Simulation summary

According to PBEsol+DMFT, α-AuTi has a Sommerfeld parameter γ of 2.916 mJ/(mol K²).

At the PBEsol+DMFT level, orthorhombic Co2N (Pnnm, #58) shows a Sommerfeld parameter γ of 14.622 mJ/(mol K²).

According to PBEsol+DMFT, tetragonal Cu8Co (I4/mmm, #139) (in the CoNi8 lattice) has a Sommerfeld parameter γ of 25.515 mJ/(mol K²).

According to PBEsol+DMFT, Cr3Si-type PtTi3 (-2% biaxial strain parallel to (111)) has a Sommerfeld parameter γ of 14.096 mJ/(mol K²).

According to PBEsol+DMFT, hexagonal V2CPb (P6_3/mmc, #194) has a Sommerfeld parameter γ of 6.580 mJ/(mol K²).

According to PBEsol+DMFT, monoclinic Mo2Zr2CN (P2/m, #10) has a Sommerfeld parameter γ of 6.660 mJ/(mol K²).

According to PBEsol+DMFT, orthorhombic Co2YCaSi (Imm2, #44) has a Sommerfeld parameter γ of 7.235 mJ/(mol K²).

At the PBEsol+DMFT level, Mo2Ir3Au3 (Pmmn) shows a Sommerfeld parameter γ of 12.864 mJ/(mol K²).